Calculated properties

At the DFT (PBEsol) level, Ba5V5O14 (space group P-3m1, #164) (+1% biaxial strain in the (0001) plane) shows a magnetic moment per atom of 0.21 μB per atom. According to HSE06 hybrid DFT, Ti on Si's site in amorphous Si3N4 (mean over sites) (remark: this method failed its lab check in oxides; a learned potential made the glass; only 1 of 6 sites gave a value) has a Hubbard correlation energy U_eff of the center with charge -1 of 0.28 eV. At the r2SCAN with HSE06 band edges level, Mn_Zn in orthorhombic ZnTa2O6 shows a zero-phonon energy for electron capture at a centre of charge +2 of 2.47 eV, a relaxation energy E_rel (electron capture, initial charge +2) of 1.14 eV, an average phonon energy for electron capture in charge state +2 of 74 meV, a HR factor S, lower limit (e⁻ capture, charge state +2) of 15.5, a classical energy barrier to non-radiative electron capture by the defect in charge state +2 of 0.38 eV and a PL peak position for radiative electron capture by the +2 charge state of 1.32 eV. At the HSE06 + spin-orbit coupling level, As2Se3 (space group P-3m1, #164) shows an intrinsic carrier concentration n_i at T = 600 K of 1.7e+16 per cm³ and an intrinsic carrier concentration n_i at T = 900 K of 6.3e+17 per cm³.